Calculated properties

Within r2SCAN meta-GGA, Hf3Zr3Ta2O6N2S8 (P1) is found to have a unit cell volume (24 atoms) of 364.6 Å³. Within r2SCAN meta-GGA, monoclinic ordered Mg0.5Cd0.25Zn0.25S (Cm, No. 8) is found to have a conventional cell volume of 360.6 Å³ and a number of atoms in the cell of 16. Within DFT (PBEsol), cubic dipotassium oxide (Fm-3m, No. 225) is found to have a conventional cell volume of 255.7 Å³ and a number of atoms in the cell of 12. Within r2SCAN meta-GGA, rhombohedral Zr5C3As2 (R-3m, No. 166) is found to have a volume of the unit cell (hexagonal axes) of 473.4 Å³, a number of formula units Z of 3 and a volume per atom of 15.78 Å³. tetragonal U2Ni2In (P4/mbm, No. 127) was studied in r2SCAN meta-GGA, where its unit-cell volume (Z = 2) equals 197.1 Å³. tetragonal Mg4ZrScFe2Rh8 (I4/mmm, No. 139) was studied in PET-OMat-S (machine-learned potential), where its conventional cell volume equals 484.6 Å³ and its number of atoms in the cell equals 32. GaAlS3 (R-3) was studied in DFT (PBEsol), where its unit cell volume (hexagonal axes, 30 atoms) equals 525.3 Å³ and its volume per atom equals 17.51 Å³. Within DFT (PBE), rhombohedral copper chromium disulfide (R3m, No. 160) is found to have a unit cell volume (hexagonal axes, 12 atoms) of 198.5 Å³. Within DFT (PBEsol), cubic Sr2TiNbO6 (Fm-3m, No. 225) is found to have a cell volume of 495.4 Å³ and a number of formula units Z of 4. cubic Ti3Sb (Pm-3n, No. 223) was studied in DFT (PBE), where its volume of the conventional unit cell (Z = 2) equals 142.2 Å³. Within r²SCAN+D3(BJ), In2Te3 (P1) (remark: doubtful) is found to have a cell volume V of 167.9 Å³, a number of atoms in the cell of 5 and a volume per atom of 33.58 Å³. tetragonal WTiSi4 (P4/nmm, No. 129) was studied in HSE06 hybrid DFT, where its volume of the conventional unit cell (12 atoms) equals 163.7 Å³.